Computed values

With r2SCAN+SOC, we obtain for free holes in orthorhombic AgGaTeSe [I2₁2₁2₁] (remark: The undoped crystal's own electrons and holes change the coefficient by 10 μV/K or more up to 10¹⁸ per cm³ at 900 K, and the second set's often at heavier doping and lower temperature too. Those values hang on the gap, and on giving electrons and holes the same relaxation time. r2SCAN usually makes a gap too narrow. HSE06 gives these bands a gap of 1.18 eV) a Seebeck coefficient (1e+18 cm⁻³ doping, 300 K) of 414 uV/K, a Seebeck coefficient (1e+19 cm⁻³ doping, 300 K) of 240 uV/K, a Seebeck coefficient (1e+20 cm⁻³ doping, 300 K) of 121 uV/K and a Seebeck coefficient (1e+21 cm⁻³ doping, 300 K) of 46 uV/K. Calculations on holes in KAs4O6Br [P6/mmm] with HSE06+SOC yield a Seebeck coefficient (1e+18 cm⁻³ doping, 300 K) of 614 uV/K, a Seebeck coefficient (1e+19 cm⁻³ doping, 300 K) of 416 uV/K, a Seebeck coefficient (1e+20 cm⁻³ doping, 300 K) of 225 uV/K and a Seebeck coefficient (1e+21 cm⁻³ doping, 300 K) of 71 uV/K. Calculations on negative charge carriers (e⁻) in orthorhombic Cu₃NbSe₂S₂ [Cmm2] with r2SCAN+SOC yield a Seebeck coefficient (1e+18 cm⁻³ doping, 300 K) of -612 uV/K, a Seebeck coefficient (1e+19 cm⁻³ doping, 300 K) of -415 uV/K, a Seebeck coefficient (1e+20 cm⁻³ doping, 300 K) of -224 uV/K and a Seebeck coefficient (1e+21 cm⁻³ doping, 300 K) of -76 uV/K. With r2SCAN+SOC, we obtain for electrons in KYP2O7 [Cmcm] a Seebeck coefficient (1e+18 cm⁻³ doping, 300 K) of -409 uV/K, a Seebeck coefficient (1e+19 cm⁻³ doping, 300 K) of -217 uV/K and a Seebeck coefficient (1e+20 cm⁻³ doping, 300 K) of -72 uV/K. With HSE06+SOC, we obtain for free holes in tetragonal ReGaSi [P4/nmm] a Seebeck coefficient (1e+18 cm⁻³ doping, 300 K) of 430 uV/K, a Seebeck coefficient (1e+19 cm⁻³ doping, 300 K) of 240 uV/K, a Seebeck coefficient (1e+20 cm⁻³ doping, 300 K) of 80 uV/K and a Seebeck coefficient (1e+21 cm⁻³ doping, 300 K) of 20 uV/K. With r2SCAN+SOC, we obtain for negative charge carriers (e⁻) in hexagonal ZnWN₂ [P6₃/mmc] (remark: The undoped crystal's own electrons and holes change the coefficient by 10 μV/K or more up to 10¹⁸ per cm³ at 600 K and up to 10¹⁹ at 900 K, and the second set's often at heavier doping and lower temperature too. Those values hang on the gap, and on giving electrons and holes the same relaxation time. r2SCAN usually makes a gap too narrow. HSE06 gives these bands a gap of 0.95 eV) a Seebeck coefficient (1e+18 cm⁻³ doping, 300 K) of -554 uV/K, a Seebeck coefficient (1e+19 cm⁻³ doping, 300 K) of -357 uV/K, a Seebeck coefficient (1e+20 cm⁻³ doping, 300 K) of -172 uV/K and a Seebeck coefficient (1e+21 cm⁻³ doping, 300 K) of -50 uV/K. With r2SCAN+SOC, we obtain for negative charge carriers (e⁻) in monoclinic TeSeO [P2₁/m] a Seebeck coefficient (1e+18 cm⁻³ doping, 300 K) of -449 uV/K, a Seebeck coefficient (1e+19 cm⁻³ doping, 300 K) of -257 uV/K, a Seebeck coefficient (1e+20 cm⁻³ doping, 300 K) of -108 uV/K and a Seebeck coefficient (1e+21 cm⁻³ doping, 300 K) of -45 uV/K. With HSE06+SOC, we obtain for electrons in Hf2TlC [P63/mmc] a Seebeck coefficient (1e+18 cm⁻³ doping, 300 K) of 1 uV/K, a Seebeck coefficient (1e+19 cm⁻³ doping, 300 K) of 1 uV/K and a Seebeck coefficient (1e+21 cm⁻³ doping, 300 K) of -1 uV/K. Calculations on electrons in Cu2HfS3 [P21/m] with r2SCAN+SOC (remark: The undoped crystal's own electrons and holes change the coefficient by 10 μV/K or more up to 10¹⁸ per cm³ at 600 K and up to 10¹⁹ at 900 K, and the second set's often at heavier doping and lower temperature too. Those values hang on the gap, and on giving electrons and holes the same relaxation time. r2SCAN usually makes a gap too narrow) yield a Seebeck coefficient (1e+18 cm⁻³ doping, 300 K) of -613 uV/K, a Seebeck coefficient (1e+19 cm⁻³ doping, 300 K) of -415 uV/K, a Seebeck coefficient (1e+20 cm⁻³ doping, 300 K) of -223 uV/K and a Seebeck coefficient (1e+21 cm⁻³ doping, 300 K) of -39 uV/K. Calculations on free holes in orthorhombic Sr₂SiO₄ with r2SCAN+SOC yield a Seebeck coefficient (1e+18 cm⁻³ doping, 300 K) of 654 uV/K, a Seebeck coefficient (1e+19 cm⁻³ doping, 300 K) of 456 uV/K, a Seebeck coefficient (1e+20 cm⁻³ doping, 300 K) of 269 uV/K and a Seebeck coefficient (1e+21 cm⁻³ doping, 300 K) of 129 uV/K. With r2SCAN+SOC, we obtain for free holes in defect chalcopyrite MgGa₂Se₄ a Seebeck coefficient (1e+18 cm⁻³ doping, 300 K) of 575 uV/K, a Seebeck coefficient (1e+19 cm⁻³ doping, 300 K) of 378 uV/K, a Seebeck coefficient (1e+20 cm⁻³ doping, 300 K) of 194 uV/K and a Seebeck coefficient (1e+21 cm⁻³ doping, 300 K) of 69 uV/K. With r2SCAN+SOC, we obtain for negative charge carriers (e⁻) in beta-KBiS₂ (remark: The undoped crystal's own electrons and holes change the coefficient by 10 μV/K or more up to 10¹⁸ per cm³ at 900 K, and the second set's often at heavier doping and lower temperature too. Those values hang on the gap, and on giving electrons and holes the same relaxation time. r2SCAN usually makes a gap too narrow. HSE06 gives these bands a gap of 1.54 eV) a Seebeck coefficient (1e+18 cm⁻³ doping, 300 K) of -398 uV/K, a Seebeck coefficient (1e+19 cm⁻³ doping, 300 K) of -210 uV/K and a Seebeck coefficient (1e+20 cm⁻³ doping, 300 K) of -78 uV/K. Calculations on negative charge carriers (e⁻) in beta-BaZn₂As₂ [I4/mmm] with r2SCAN+SOC (remark: The undoped crystal's own electrons and holes change the coefficient by 10 μV/K or more up to 10¹⁹ per cm³ at 300 K, up to 10¹⁹ at 600 K and up to 10²⁰ at 900 K, and the second set's often at heavier doping and lower temperature too. Those values hang on the overlap, and on giving electrons and holes the same relaxation time. r2SCAN can close a real gap. HSE06 gives these bands a gap of 0.27 eV) yield a Seebeck coefficient (1e+18 cm⁻³ doping, 300 K) of -28 uV/K, a Seebeck coefficient (1e+19 cm⁻³ doping, 300 K) of -100 uV/K and a Seebeck coefficient (1e+20 cm⁻³ doping, 300 K) of -47 uV/K. Calculations on electrons in AgIn2AsTe2 [I-4m2] with HSE06+SOC yield a Seebeck coefficient (1e+18 cm⁻³ doping, 300 K) of -131 uV/K and a Seebeck coefficient (1e+19 cm⁻³ doping, 300 K) of -45 uV/K. Calculations on holes in Al4Sb3As [P-43m] with HSE06+SOC yield a Seebeck coefficient (1e+18 cm⁻³ doping, 300 K) of 440 uV/K, a Seebeck coefficient (1e+19 cm⁻³ doping, 300 K) of 247 uV/K, a Seebeck coefficient (1e+20 cm⁻³ doping, 300 K) of 94 uV/K and a Seebeck coefficient (1e+21 cm⁻³ doping, 300 K) of 31 uV/K. With HSE06+SOC, we obtain for free holes in cubic YSc₃O₆ [Ia3̄] a Seebeck coefficient (1e+18 cm⁻³ doping, 300 K) of 730 uV/K, a Seebeck coefficient (1e+19 cm⁻³ doping, 300 K) of 531 uV/K, a Seebeck coefficient (1e+20 cm⁻³ doping, 300 K) of 332 uV/K and a Seebeck coefficient (1e+21 cm⁻³ doping, 300 K) of 137 uV/K. With HSE06+SOC, we obtain for negative charge carriers (e⁻) in tetragonal Sr₅Bi₃F [I4/mcm] a Seebeck coefficient (1e+18 cm⁻³ doping, 300 K) of -88 uV/K, a Seebeck coefficient (1e+19 cm⁻³ doping, 300 K) of -70 uV/K and a Seebeck coefficient (1e+20 cm⁻³ doping, 300 K) of -58 uV/K. With r2SCAN+SOC, we obtain for negative charge carriers (e⁻) in tetragonal NdTeCl [P4/nmm] (remark: The undoped crystal's own electrons and holes change the coefficient by 10 μV/K or more up to 10¹⁸ per cm³ at 600 K and up to 10¹⁹ at 900 K, and the second set's often at heavier doping and lower temperature too. Those values hang on the gap, and on giving electrons and holes the same relaxation time. r2SCAN usually makes a gap too narrow. In the DFT code and without spin-orbit coupling, HSE06 gives these bands a gap of 1.00 eV) a Seebeck coefficient (1e+18 cm⁻³ doping, 300 K) of -382 uV/K, a Seebeck coefficient (1e+19 cm⁻³ doping, 300 K) of -193 uV/K and a Seebeck coefficient (1e+20 cm⁻³ doping, 300 K) of -58 uV/K. Calculations on negative charge carriers (e⁻) in cubic perovskite CsCdF₃ with r2SCAN+SOC yield a Seebeck coefficient (1e+18 cm⁻³ doping, 300 K) of -384 uV/K, a Seebeck coefficient (1e+19 cm⁻³ doping, 300 K) of -195 uV/K and a Seebeck coefficient (1e+20 cm⁻³ doping, 300 K) of -59 uV/K. Calculations on negative charge carriers (e⁻) in tetragonal Ag₂MgSiSe₄ [I4̄2m] with r2SCAN+SOC yield a Seebeck coefficient (1e+18 cm⁻³ doping, 300 K) of -270 uV/K, a Seebeck coefficient (1e+19 cm⁻³ doping, 300 K) of -105 uV/K and a Seebeck coefficient (1e+20 cm⁻³ doping, 300 K) of -28 uV/K. Calculations on free holes in orthorhombic PrCoAl₄ [Pmma] with hybrid DFT (HSE06) yield a Seebeck coefficient (1e+18 cm⁻³ doping, 300 K) of -14 uV/K, a Seebeck coefficient (1e+19 cm⁻³ doping, 300 K) of -13 uV/K, a Seebeck coefficient (1e+20 cm⁻³ doping, 300 K) of -11 uV/K and a Seebeck coefficient (1e+21 cm⁻³ doping, 300 K) of 15 uV/K. Calculations on negative charge carriers (e⁻) in tetragonal PbTeO₃ with r2SCAN+SOC yield a Seebeck coefficient (1e+18 cm⁻³ doping, 300 K) of -578 uV/K, a Seebeck coefficient (1e+19 cm⁻³ doping, 300 K) of -382 uV/K, a Seebeck coefficient (1e+20 cm⁻³ doping, 300 K) of -202 uV/K and a Seebeck coefficient (1e+21 cm⁻³ doping, 300 K) of -63 uV/K. With r2SCAN+SOC, we obtain for negative charge carriers (e⁻) in rhombohedral MgAl₁₀O₁₆ [R3m] a Seebeck coefficient (1e+18 cm⁻³ doping, 300 K) of -378 uV/K, a Seebeck coefficient (1e+19 cm⁻³ doping, 300 K) of -190 uV/K and a Seebeck coefficient (1e+20 cm⁻³ doping, 300 K) of -57 uV/K. With HSE06+SOC, we obtain for holes in Tl2PbCr2O8 [R-3m] a Seebeck coefficient (1e+18 cm⁻³ doping, 300 K) of 709 uV/K, a Seebeck coefficient (1e+19 cm⁻³ doping, 300 K) of 511 uV/K, a Seebeck coefficient (1e+20 cm⁻³ doping, 300 K) of 314 uV/K and a Seebeck coefficient (1e+21 cm⁻³ doping, 300 K) of 132 uV/K.